DFT results

Ca₆GaAl (space group I4/mmm) by DFT (r2SCAN) -> cell volume V 539.7 Å³, number of atoms in the cell 16
cadmium tin diarsenide (space group Pmn2₁) by SevenNet-l3i5 (machine-learned potential) -> cell volume V (8 atoms) 237.7 Å³, volume per atom 29.71 Å³
Ti₄Fe₂PdPtSb₄ (space group I4̄) by DFT (r2SCAN) -> cell volume V 438.2 Å³, number of formula units Z 2
Ba2Sb (space group Fm-3m) by PET-OMAD-S (machine-learned potential) -> cell volume V 538.7 Å³, number of formula units Z 4
Hf₂Zr₂S₅O (space group Cm) by MACE-MPA-0 (machine-learned potential) -> cell volume V (Z = 2) 376.3 Å³, volume per atom 18.82 Å³
Ir₂₈Zn₂₈B (space group P3) by DFT (r2SCAN) -> cell volume V (57 atoms) 784.9 Å³, volume per atom 13.77 Å³
Sc₄AlN₅ (space group R3̄m) by PET-OMAD-S (machine-learned potential) -> cell volume V (hexagonal axes, 30 atoms) 316.8 Å³
CeZrF₇ (space group P2₁) by r2SCAN+U -> cell volume V 308.3 Å³, number of formula units Z 2